Computed values

DFT-r2SCAN predicts that rhombohedral Rh<sub>3</sub>Si<sub>7</sub>Y (R-3c, No. 167) has a bare Drude plasma energy of 1.58 eV, a lowest of the three principal unscreened plasma energies of 1.02 eV, an energy of the lowest plasmon mode of 19.30 eV, an onset of interband transitions of 0.32 eV, a solar energy absorption of an opaque layer of 50 % and a light transmittance τ<sub>v</sub> of a 10 nm layer of 21 %.
r2SCAN+rVV10 gives amorphous Ta<sub>2</sub>O<sub>5</sub>–La<sub>2</sub>O<sub>3</sub>–HfO<sub>2</sub> (82.1 mol% Ta<sub>2</sub>O<sub>5</sub>, 6.6 mol% La<sub>2</sub>O<sub>3</sub>, 11.3 mol% HfO<sub>2</sub>) (remark: a learned potential made the glass) a density of 7.672 g cm⁻³, a modulus of elasticity in tension of 89.298 GPa, a mean cationic coordination number ⟨CN⟩ of 5.832, an average bond length d<sub>avg</sub> of 2.019 Å and an energy of formation of -3.118 eV/atom.